Task: estimate the DFT-r2SCAN result for NdZn$_{2}$ [#74].
Answer: theoretical density 7.22 g cm⁻³, energy above the convex hull of competing phases -45 meV per atom and total density of states (TDOS) at E$_{F}$ 0.81 per eV per atom

Q: What does GFN1-xTB (tight binding) give for zinc-blende InP [F-43m] (-0.75% biaxial strain in the (111) plane)?
A: The strain energy E$_{s}$ is 1.136 meV per atom and the average in-plane stress (tensile positive) is -0.923 GPa.

Q: What does DFT-r2SCAN give for KAu [P63/mmc]?
A: The formation energy per atom is -0.2 eV per atom.

Task: estimate the DFT-r2SCAN result for NbO$_{2}$Cl [#11].
Answer: ε$_{∞}$ 4.01

Task: estimate the DFT-r2SCAN result for ScBe$_{2}$CN [#156].
Answer: calculated minimum vertical gap between the valence and conduction bands 1.98 eV

Task: estimate the DFT-PBEsol result for CaI$_{2}$ [#58].
Answer: hole effective mass m$_{h}$* harmonically averaged over directions 0.633 m_0, Hill shear modulus 8.44 GPa, E$_{VRH}$ 21.96 GPa, v$_{L}$ (polycrystal) 2.699 km/s and transverse sound velocity v$_{t}$ of the polycrystalline aggregate 1.438 km/s

Q: What does DFT-PBEsol give for BAlN$_{2}$ [#166] (remark: doubtful: the cell is unstable against strain in DFT)?
A: The second-order elastic constant C$_{11}$ is 541.9 GPa, the second-order elastic constant C$_{12}$ is 333.4 GPa, the second-order elastic constant C$_{13}$ is 54.54 GPa, the second-order elastic constant C$_{33}$ is 847.2 GPa and the second-order elastic constant C$_{44}$ is 113.1 GPa.

Task: estimate the r2SCAN+rVV10 result for Tl3GaTe4 [I-42m].
Answer: theoretical density 7.75 g cm⁻³, energy above the convex hull of competing phases 12 meV per atom and E$_{coh}$ 2.86 eV per atom

Q: What does DFT-PBE give for AgHF$_{2}$ [#166] (remark: without LO-TO splitting)?
A: The maximum zone-center phonon frequency (no LO-TO splitting) is 1566 cm^-1.

Q: What does DFT-r2SCAN give for Zn$_{3}$In$_{2}$O$_{6}$ [#160]?
A: The formation energy per atom is -1.6 eV per atom.

Q: What does DFT-PBEsol give for L21 TiNi$_{2}$Ga?
A: The B$_{0}$ is 186 GPa.

Q: What does DFT-PBEsol give for TaZr$_{2}$TiN$_{4}$ [#123]?
A: The formation energy per atom is -1.7 eV per atom.